Within GGA-PBEsol, AlCuRh2 in Pmm2 is found to have a unit cell volume (Z = 1) of 52.35 Å³.
CuPdTi4 in Cmmm was studied in GGA-PBEsol, where its unit cell volume equals 183.6 Å³ and its number of formula units Z equals 2.
Au8ZnAl2 in C2/m was studied in r2SCAN meta-GGA, where its unit cell volume (Z = 2) equals 382.1 Å³.
Within GGA-PBEsol, LaPt3Be2 in P6/mmm is found to have a unit cell volume (6 atoms) of 91.86 Å³.
Ni3VSe4 in P-43m was studied in SG4, where its unit cell volume (Z = 1) equals 150.8 Å³ and its volume per atom equals 18.85 Å³.
In5NP2As2 in R3m was studied in r2SCAN+D3(BJ)-ATM, where its unit cell volume (hexagonal axes, 30 atoms) equals 732.0 Å³ and its volume per atom equals 24.40 Å³.
Ga4AlInN6 in R3 was studied in GFN1-xTB (tight binding), where its unit cell volume (hexagonal axes, 36 atoms) equals 483.9 Å³.
tetragonal barium titanate was studied in r2SCANh, where its unit cell volume equals 64.50 Å³, its number of atoms in the cell equals 5 and its volume per atom equals 12.90 Å³.
Within GGA-PBE, AlSc2Y3N6 in P3m1 is found to have a unit cell volume (12 atoms) of 151.2 Å³.
CrTaV2O6 in R3 was studied in r2SCAN+U, where its unit cell volume (hexagonal axes) equals 320.7 Å³ and its number of atoms in the cell equals 30.
ZrLi8O6 in R-3 was studied in r2SCAN meta-GGA, where its unit cell volume (hexagonal axes) equals 397.8 Å³, its number of formula units Z equals 3 and its volume per atom equals 8.840 Å³.
Within r2SCAN meta-GGA, YTi2Fe9 in R-3m is found to have a unit cell volume (hexagonal axes) of 501.1 Å³ and a number of atoms in the cell of 36.
Pd8AgCs15I16Cl32 in Cm was studied in HSEsol, where its unit cell volume equals 4709 Å³ and its number of formula units Z equals 2.
Within r2SCAN meta-GGA, Au6MgGe in I4/mmm is found to have a unit cell volume of 285.0 Å³ and a number of formula units Z of 2.
AlAgYLa in F-43m was studied in r2SCAN meta-GGA, where its unit cell volume (Z = 4) equals 420.8 Å³.
CaBaSi4 in P6/mmm was studied in r2SCAN meta-GGA, where its unit cell volume equals 271.7 Å³, its number of formula units Z equals 2 and its volume per atom equals 22.64 Å³.